Computed values

Q: What does GGA-PBEsol give for Eu1 Li1 P1 Se4 [Ama2, no. 40]?
A: The spin moment of Eu is 6.73 μB.